DFT results

When CeCu4Si3 in P4/mmm is calculated with r²SCAN, the formation energy is -0.4 eV/atom.
We ran revPBE on LaNi in Cmcm and found that its formation energy is -0.3 eV/atom. As measured, it has a formation enthalpy of -49.6 kJ/mol, or -0.257 eV/atom (CrB type).
We ran HSE on tetragonal SnPt2Ti2Si in P-4m2, no. 115 and found that its formation energy is -1.0 eV/atom.
We ran HSE on orthorhombic PdPtGeSi in Pmn21, no. 31 and found that its formation energy is -0.7 eV/atom.
When tetragonal Zn3WTi4 in P4/mmm, no. 123 is calculated with r²SCAN, the formation energy is -0.2 eV/atom.
When cubic SnIrTiLi in F-43m, no. 216 is calculated with HSE, the formation energy is -0.8 eV/atom.
We ran PET-MAD-S 1.6 (machine-learned potential) on TiMoSi2 in C2/m and found that its formation energy is -0.3 eV/atom.
We ran r²SCAN on Nb6VFe in I4/mmm and found that its formation energy is 0.0 eV/atom.
When In3AlSb2As2 in C2 is calculated with GGA-PBEsol, the formation energy is -0.2 eV/atom.
When trigonal HfNiBr6 in P-31c, no. 163 is calculated with r2SCAN+U+rVV10, the formation energy is -1.2 eV/atom.
When ZrMn2Ir3 in P-3m1 is calculated with r²SCAN, the formation energy is -0.6 eV/atom.
We ran r²SCAN on triclinic FrAmS2O8 in P-1, no. 2 and found that its formation energy is -2.1 eV/atom.